Compound  Symmetry  Method  Average Zn Bader charge [e]  Average P Bader charge [e]  Average N Bader charge [e]  Average Se Bader charge [e]
N12P6SeZn4  I-43m, #217  r2SCAN meta-GGA  1.16  3.65  -2.14  -0.86